Computed values

When KLiZrF₆ [P312] is calculated with r2SCAN+D3(BJ)-ATM, the cell volume V (Z = 1) is 141.3 Å³ and the volume per atom is 15.70 Å³. When IrNi3Cu2 [P-3m1] is calculated with HSEsol (remark: doubtful), the volume of the unit cell (12 atoms) is 141.2 Å³. When Zr₂PtPdAl₂ [P-6m2] is calculated with PET-OMAD-S (machine-learned potential), the conventional cell volume is 100.9 Å³ and the number of formula units Z is 1. When cubic double perovskite Ba₂YTaO₆ is calculated with MACE-MPA-0+D3(BJ) (machine-learned potential), the unit cell volume is 613.0 Å³, the number of atoms in the cell is 40 and the volume per atom is 15.32 Å³. When TlInF₃ [I4/mmm] is calculated with HSE06, the volume of the unit cell is 385.0 Å³ and the number of atoms in the cell is 20. When Mg₄Rh₂NiAu [R-3m] is calculated with SevenNet-0 (machine-learned potential), the conventional cell volume (hexagonal axes, Z = 3) is 371.5 Å³. We ran r2SCAN on TbNi2As2 [P4/nmm] and found that its cell volume V is 158.7 Å³ and its number of atoms in the cell is 10. We ran r2SCAN on Gd2Re2Ge2C [C2/m] and found that its unit cell volume is 250.7 Å³, its number of formula units Z is 2 and its volume per atom is 17.91 Å³. We ran r2SCAN+U+rVV10 on MoBr₂F [C2/c] and found that its unit cell volume is 383.5 Å³ and its number of atoms in the cell is 16. When Mo₂SSe₃ [P3m1] is calculated with PET-OMat-S+D3(BJ) (machine-learned potential), the volume of the unit cell is 114.8 Å³ and the number of formula units Z is 1. When Ca₃As₂O₈ [R-3m] is calculated with PBEsol+D3(BJ), the unit cell volume (hexagonal axes) is 477.6 Å³, the number of atoms in the cell is 39 and the volume per atom is 12.25 Å³. When ScTaO4 [Pc] is calculated with r2SCAN, the conventional cell volume is 131.0 Å³ and the number of formula units Z is 2. We ran AM05 on AgCu6Si [P-6m2] and found that its volume of the unit cell is 96.83 Å³ and its number of atoms in the cell is 8. When HfNbAsP [P6₃mc] is calculated with PET-OMat-S (machine-learned potential), the volume of the unit cell is 145.1 Å³, the number of atoms in the cell is 8 and the volume per atom is 18.14 Å³. We ran MACE-MPA-0 (machine-learned potential) on K₂SrNi₂S₄ [C2/m] and found that its unit cell volume (18 atoms) is 451.7 Å³ and its volume per atom is 25.09 Å³. When CaSnO₂ [P4mm] is calculated with PBEsol, the cell volume V is 69.96 Å³ and the number of atoms in the cell is 4. When CaMgS₂ [P3m1] is calculated with r2SCAN, the unit-cell volume (Z = 1) is 94.00 Å³. When Mg2CdSn2Te5 [R3m] is calculated with PET-MAD-S 1.6 (machine-learned potential), the cell volume (hexagonal axes) is 1140 Å³ and the number of formula units Z is 3. When layered monoclinic GeS₂ is calculated with r2SCAN+rVV10, the cell volume V (48 atoms) is 1240 Å³ and the volume per atom is 25.83 Å³. When Mg2Ta2O7 [P21/c] is calculated with r2SCAN, the volume of the unit cell is 498.1 Å³ and the number of formula units Z is 4. When Hf3Si2 [P4/mbm] is calculated with PBEsol, the volume of the unit cell is 176.6 Å³ and the number of formula units Z is 2. We ran PBEsol on MgPd₅Al₂ [I4/mmm] and found that its unit cell volume (16 atoms) is 232.0 Å³. When MnCoNi₂ [I4/mmm] is calculated with r2SCAN, the volume of the conventional unit cell is 90.96 Å³, the number of formula units Z is 2 and the volume per atom is 11.37 Å³. When Hf₅ZrZn₂P₂ [Cm] is calculated with GAM (remark: doubtful: it relaxed to a cell whose proportions differ from the given one's by over 8%), the unit cell volume (20 atoms) is 384.7 Å³. We ran r2SCAN+U on CaFe₃Ti₄O₁₂ [Im-3] and found that its volume of the unit cell is 418.4 Å³ and its number of formula units Z is 2. When InGa₂Al₂Sb₅ [Imm2] is calculated with SevenNet-l3i5 (machine-learned potential), the volume of the unit cell (20 atoms) is 624.3 Å³. When TaAu₂ [P6/mmm] is calculated with PBEsol, the unit cell volume is 50.36 Å³ and the number of formula units Z is 1. We ran MACE-MPA-0 (machine-learned potential) on TaVCo [P4/nbm] and found that its unit cell volume (Z = 8) is 339.0 Å³. We ran MACE-MPA-0 (machine-learned potential) on Zr₂MgN [Cmcm] and found that its unit-cell volume is 281.6 Å³ and its number of atoms in the cell is 16. We ran r2SCAN on U2MoOsC4 [Pmn21] and found that its unit cell volume is 200.0 Å³, its number of formula units Z is 2 and its volume per atom is 12.50 Å³. We ran PET-OMat-S (machine-learned potential) on Hf₃TiNi₆ [Amm2] and found that its cell volume is 288.2 Å³ and its number of atoms in the cell is 20. We ran PBEsol on HfSiO₄ [F-43m] and found that its unit-cell volume is 547.7 Å³ and its number of formula units Z is 4.